Compound  Symmetry  Case  Theory  Remark  Result
RbAgAsCl6  C2  -  optB88-vdW  doubtful: the average over energy may be far from the value at the Fermi level itself, and can even change the other way  electronic density of states near the Fermi level (within about 0.2 eV) 0.549 states/eV per atom
B2 IrAl  Pm-3m  -0.75% biaxial strain in the (111) plane  HSE  -  electronic density of states near the Fermi level (within about 0.2 eV) 0.147 states/eV per atom; strain energy per atom 2.403 meV per atom; direction-averaged in-plane stress σip (positive for tension) -3.852 GPa
TiAgZnSn  P4mm  -  optB86b-vdW  -  electronic density of states near the Fermi level (within about 0.2 eV) 0.561 states/eV per atom; mean carrier speed at the Fermi energy 3.291 10⁵ m/s
Pd3Ni2Co4  Immm, No. 71  using the Ir4Ni2Pd3 cell parameters  r²SCAN  -  electronic density of states near the Fermi level (within about 0.2 eV) 0.718 states/eV per atom; spin polarization P close to the Fermi level -60.06 %; largest local spin magnetic moment μ_spin 2.163 μB
Al3Ga2Zn2(100)  C2/m, No. 12  film thickness 22.8 Å  r²SCAN  -  electronic density of states near the Fermi level (within about 0.2 eV) 0.341 states/eV per atom
NiV3Hf2  R-3m, No. 166  using the Ta2V3Ni cell parameters  GGA-PBEsol  -  electronic density of states near the Fermi level (within about 0.2 eV) 0.927 states/eV per atom
TiCuAg2Se4  I-4, No. 82  -  r²SCAN  -  electronic density of states near the Fermi level (within about 0.2 eV) 0.774 states/eV per atom
ScYSe  P4/nmm, No. 129  (001) plane strained biaxially by -1.6%  OFR2  -  electronic density of states near the Fermi level (within about 0.2 eV) 0.784 states/eV per atom